Computed values

According to DFT (r2SCAN), Zr6NbZn (Fmmm) has a Zr 4d partial density of states at the Fermi level per eV per Zr atom of 1.00, a Nb 4d partial density of states at the Fermi level per eV per Nb atom of 1.16 and a Zn 3d partial density of states at the Fermi level per eV per Zn atom of 0.014.

At the DFT (r2SCAN) level, Sc4C2Bi (R-3m, #166) (remark: metallic, and in good metals electrons carry most of the heat) shows a K/μ of 1.96, a longitudinal sound velocity of 5.34 km/s, a sound velocity vT (shear mode) of 2.95 km/s, a vm of 3.28 km/s, a Debye temperature (ΘD) of 369 K and a κph,min of 0.89 W/(m K).

At the r2SCAN+rVV10 level, a c-BN(110)/Sb2Te3(0001) junction shows a work of separation (WoS) of 0.35 J m-2, a d_min (film–substrate) of 3.23 Å and a dipole-induced potential shift at the interface of 0.23 eV.

According to DFT (r2SCAN), ordered Ag2Ga2.5Al0.5 (P2/m, #10) has an unscreened Drude ħω_p of 7.74 eV, a smallest principal Drude plasma energy ħω_p of 5.67 eV, a position of the lowest plasmon resonance of 12.53 eV, a plasmonic FOM (−Re ε/Im ε) at 633 nm of 1.1, a total solar absorptance of an opaque surface of 18 % and a fraction of daylight transmitted by a 10-nm-thick film of 17 %.

According to DFT (r2SCAN), HfZr2RhAu2Al3 (Amm2) has a plasma frequency of 2.84 eV, a Fermi-surface rms average of vF of 3.76 ×10⁵ m/s, an electrical resistivity times electron MFP of 25.5 ×10⁻¹⁶ Ω m², a minimum plasma frequency of 2.05 eV, a largest principal plasma frequency of 3.93 eV and a ρ × λ (best axis) of 12.5 ×10⁻¹⁶ Ω m².

According to HSE12s, the (11-20) surface plane of PbHfO3 (R-3, #148) (8.5 Å slab) has a surface electron affinity χ of 2.42 eV.

At the r2SCAN+rVV10 level, C9H14Br4 (P-1, #2) shows a me* at 4° from a of 2.9 m_e, an effective electron mass at 20° to the ab-plane normal of 3.4 m_e and an effective mass of electrons (22° from the normal to the a–c plane) of 13 m_e.

At the r2SCAN+rVV10 level, Rb3YAc2S6 (C2/m, #12) shows a shortest Y–S distance of 2.80 Å, a shortest Ac–S distance of 2.99 Å and a shortest Rb–S distance of 3.32 Å.

At the hybrid DFT (HSE06) level, K3TaSeTe3 (R3m, #160) (uniaxially strained by +0.8% along [1-100]) shows a lowest optical phonon frequency at Γ (imaginary shown as negative) of 43.47 1/cm.

At the DFT (r2SCAN) level, the (0001) surface plane of Y2PtSi3 (P6/mmm, #191) (terminated by half a plane of Y over PtSi3) shows an average surface energy of 1.84 J m-2 and a mean tensile surface stress τ (in-plane average) of -0.1 N/m.

According to r2SCAN + SOC, La2MgN2Cl2 (I4/mmm, #139) has a valence-band spin-splitting energy of 0.00 meV, an α (VB spin splitting) of 0.00 eV Å, a conduction-band spin splitting of 0.00 meV and a conduction-band spin-splitting coefficient α of 0.00 eV Å.

According to v2-sregTM, Fe5Si (P-3m1, #164) ((0001) in-plane biaxial strain of +1%) has a magnetic moment per atom of 1.63 μB per atom.

At the r2SCAN with HSE06 band edges level, interstitial H in Ag2HfF6 (P-62m) (in the growth that favours it most) shows a defect formation energy at mid-gap of 1.61 eV.

At the r2SCAN with HSE06 band edges level, dysprosium on the germanium site in Dy3AgGeS7 (P63, #173) (remark: further charges may be stable; 4f levels left out) shows a (+1/−1) thermodynamic transition level above the valence band edge of 0.36 eV and a (+1/−1) thermodynamic transition level below the conduction band edge of 2.56 eV.

At the r2SCAN+rVV10 level, C9H7NO2 (P21, #4) shows a conduction-band density-of-states effective mass of 8.7 m_e, a 300 K effective density of conduction-band states NC of 6.5e+20 cm^-3, an E_CB2 − E_CB1 of 0.00 eV, an effective mass of a hole (m*h) of 3.8 m_e, a hole density-of-states effective mass of 7.9 m_e and an effective DOS Nv (T = 300 K) of 5.6e+20 cm^-3.

According to DFT (r2SCAN), the (221) surface of MgCd3 (Pm-3m) has a surface energy of 0.58 J m-2.

According to DFT (r2SCAN), Ba4PtTi2O10 (Cmce, #64) (temp. 600 K) has an a-axis lattice thermal conductivity of a single 100 nm grain of 1.4 W/(m K), a κL ∥ b (within one 100 nm grain) of 0.88 W/(m K) and a single-grain lattice thermal conductivity κl (c axis, 100 nm grain) of 1.2 W/(m K).

At the r2SCAN+rVV10 level, Pd(NO3)2 (P21/c, #14) (temp. 300 K) shows a percentage ratio of third-order to harmonic forces under classical thermal sampling of 12.

According to DFT (r2SCAN), a dilute boron atom occupying a silicon lattice site in Rh4Si5 (P21/m, #11) has an enthalpy of solution at saturation of 0.85 eV and a ΔV of -6.9 Å³ per solute atom.

According to r2SCAN+U shifted to the HSE06 gap, KSrVF6 (P-31c, #163) has a long-wavelength index of refraction of 1.42, an electronic dielectric constant of 2.01, a 589 nm refractive index of 1.43, a Δn(λ → ∞) of 0.030, a Δn(589 nm) of 0.031 and an Abbe number (νd) of 82.

At the r2SCAN+rVV10 level, the (10-10) surface of Hf2S (P63/mmc) shows a work function φ of 4.26 eV.

According to DFT (LDA), CrNiO3 (R-3, #148) (remark: doubtful: it includes the strain energy of another functional's geometry) has a formation energy per atom of -1.72 eV atom⁻¹.

According to DFT (r2SCAN), Tl2IrF6 (I4/mmm) has a thallium 6s occupation number per atom of 1.9, a centre of gravity of the occupied Tl 6s states with respect to the top of the valence band of -3.07 eV, a thallium 6p occupation number per atom of 0.4, a centre of gravity of the occupied Tl 6p states with respect to the top of the valence band of -4.51 eV, an iridium 5d occupation number per atom of 6.5 and a centre of gravity of the occupied Ir 5d states with respect to the top of the valence band of -3.30 eV.

According to r2SCAN and r2SCAN+rVV10, CsMgI3 (P63/mmc) has a highest polar LO phonon frequency of 252 1/cm.